Calculated properties

α-alumina, titanium at the aluminum position complexed with yttrium at the aluminum position (Ti(Al)–Y(Al))
functional: HSE06
(2+/1+) defect level above the top of the valence band: 0.13 eV
(2+/1+) defect level below the bottom of the conduction band: 7.98 eV
(1+/0) defect level above the top of the valence band: 4.18 eV
(1+/0) defect level below the bottom of the conduction band: 3.93 eV
(0/1-) defect level above the top of the valence band: 6.03 eV
(0/1-) defect level below the bottom of the conduction band: 2.08 eV

C5H3BrO2 (Pna2_1)
functional: r²SCAN+rVV10 shifted to the HSE06 gap
refractive index at 589 nm for light polarized along a: 1.88
refractive index at 589 nm for light polarized along b: 2.03
n_c(589 nm): 1.75

La2Y2In3 (Cmmm)
functional: r2SCAN
ω_p: 2.65 eV
RMS Fermi velocity: 3.58 ×10⁵ m/s
ρ·λ: 30.8 ×10⁻¹⁶ Ω m²
lowest Drude plasma frequency: 1.31 eV
largest principal value of ω_p: 3.23 eV
resistivity × MFP along the best axis: 20.8 ×10⁻¹⁶ Ω m²

La2Pt2In (P4/mbm)
functional: r2SCAN
DOS at E_F with SOC: 0.64 per eV per atom

AgSbTe (Pnma), temperature: 300
functional: r²SCAN+rVV10
relative weight of four-phonon processes in the scattering of heat-conducting phonons at 300 K (r2SCAN Boltzmann transport): 28.7 %
phonon MFP at 50% of cumulative κ_L at 300 K from the Boltzmann transport equation with r2SCAN: 14.4 nm

PdAgAu (I4mm)
functional: r2SCAN
unscreened intraband plasma energy: 7.03 eV
minimum unscreened plasma energy over polarizations: 6.64 eV
negative of the ratio of the real to the imaginary part of the permittivity at 633 nm: 0.50
opaque-surface solar absorptance α_sol: 33 %
luminous transmittance T_lum for a 10 nm thin film: 30 %
spectral width of the hyperbolic regime: 0.00 eV

Li8Pb3 (R-3m)
functional: PBEsol with spin–orbit coupling
ħΩ_p: 3.8 eV
⟨v_F²⟩^(1/2): 0.69 ×10⁶ m/s
N_↑(E_F) + N_↓(E_F): 0.21 per eV per atom
electron-phonon coupling strength: 0.34
electron–phonon transport coupling constant λ_tr: 0.34
λ_tr-weighted median phonon energy: 7.5 meV

Mg2GdCu (I4/mmm)
functional: HSE12s
electronic density of states near the Fermi level (within about 0.4 eV): 0.470 states/eV per atom
Hill shear modulus: 12.12 GPa
Young's modulus E in the Hill approximation: 33.24 GPa
ω_max(Γ) of the simulation cell: 239.2 1/cm
largest local magnetic moment (spin contribution): 7.426 μB
Poisson's ratio from the Hill-averaged bulk and shear moduli: 0.371

lead telluride (PbTe) (P6_3/mmc)
functional: r²SCAN+rVV10 shifted to the HSE06 gap
RI (long-wavelength limit): 4.76
electronic part of the relative permittivity (ε_el): 22.6
refractive index at 589 nm: 5.95
long-wavelength Δn: 1.573
birefringence at 589 nm: 0.493
photon energy hν at the 1 per micron onset of direct absorption: 0.86 eV
expt.: PbTe (Fm-3m): electronic permittivity 33 (approximate value); PbTe (rock-salt, Fm-3m): refractive index 5.65 (near infrared)

C5H3CdN5O2 (P2_1/c)
functional: r²SCAN+rVV10
shear elastic modulus: 4.8 GPa
elastic modulus: 13.3 GPa
Poisson ratio (ν): 0.37
theoretical density: 2.50 g cm⁻³
bulk modulus of elasticity: 14.6 GPa
universal anisotropy index (5G_V/G_R + K_V/K_R − 6): 3.6

Ge2ON2 (Cmc2_1), (110) surface plane, outermost layer GeN, subsurface O, from the bulk band edges
functional: HSE06
surface electron affinity: 3.47 eV

MnFe2Al2 (Cmmm), (100) surface plane, slab: large
functional: r2SCAN
meta-GGA (r2SCAN) adsorption energy for *N: -1.54 eV
meta-GGA (r2SCAN) adsorption energy for *O: -1.23 eV
nitrogen adsorption energy minus oxygen adsorption energy with the r2SCAN meta-GGA functional: -0.31 eV

ZrWGe (P-62m)
functional: r2SCAN
remark: doubtful
intrinsic resistivity at 300 K: 212.9 micro-ohm cm

ordered AlP0.2As0.8 (Imm2)
functional: SCAN
direction-averaged hole mass m_h (harmonic mean): 0.419 mₑ

Rb3K3CdBr8 (R-3m)
functional: r²SCAN+rVV10
EFG tensor eigenvalue V_zz for Rb: -2.82 ×10²¹ V/m²
Rb quadrupolar asymmetry parameter η_Q: 0.94
magnitude of the Rb quadrupole coupling constant: 9.12 MHz
maximum rubidium nuclear quadrupole resonance (NQR) frequency: 5.19 MHz
EFG tensor eigenvalue V_zz for K: 1.09 ×10²¹ V/m²
K quadrupolar asymmetry parameter η_Q: 0.55

Sc2MoC2 (C2/c)
functional: optB88-vdW
electronic density of states near the Fermi level (within about 0.2 eV): 0.553 states/eV per atom

Sr2RuAlSe6 (Fm-3m)
functional: LDA
remark: doubtful: it includes the strain energy of another functional's geometry
E_form: -0.75 eV atom⁻¹

silver(II,III) oxide (Ag3O4) (P2_1/c)
functional: r2SCAN
B_0: 80 GPa

SrBi4Fe4TiO15 (Cm)
functional: r²SCAN+U
nearest-neighbour Ti–O distance: 1.77 angstrom
nearest-neighbour Fe–O distance: 1.85 angstrom
nearest-neighbour Bi–O distance: 2.17 angstrom
nearest-neighbour Sr–O distance: 2.52 angstrom

Mn2IrTe6 (P-31m)
functional: r²SCAN with spin–orbit coupling
m_orb(Mn) for M ∥ [1 −1 0]: 0.047 μB
m_orb(Ir) for M ∥ [1 −1 0]: 0.027 μB

AlTe (C2/m)
functional: HISS
electronic density of states near the Fermi level (within about 0.4 eV): 0.366 states/eV per atom

InPS4 (100) (I-4)/MgO (100) (Fm-3m) interface
functional: r²SCAN+rVV10 with HSE06 band edges
valence band step from MgO to InPS4: -0.709 eV
conduction band step from MgO to InPS4: -3.94 eV

FeF2, (001) film, about 10 Å thick, with H for the outermost F
functional: LDA
remark: doubtful
work function: 4.54 eV

AgAlCr4Se8 (F-43m)
functional: HSE06
computed band gap E_g: 1.35 eV